Compound & Method & Work of separation [J/m²] & Shortest distance across [Å] & Interface dipole [eV] \\
\hline
Tb2O2Te(101) [I4/mmm]/Al4C3(0001) [R-3m] & r²SCAN+rVV10 & 0.91 & 1.94 & -0.95 \\